First-principles data

Task: estimate the PET-OMat-S+D3(BJ) (machine-learned potential) result for In2GaBP4 in Aem2.
Answer: volume of the unit cell 637.3 Å³ and number of atoms in the cell 32

Q: What does DFT-r2SCAN give for Ag2 C1 O3 in #11?
A: The volume of the unit cell (12 atoms) is 150.1 Å³ and the volume per atom is 12.51 Å³.

Task: estimate the r²SCAN+U result for CCTO (CaCu3Ti4O12).
Answer: volume of the unit cell 405.2 Å³, number of atoms in the cell 40 and volume per atom 10.13 Å³

Task: estimate the OFR2 result for Fe4 Hf3 Ta1 in #123.
Answer: volume of the unit cell 118.2 Å³ and number of formula units Z 1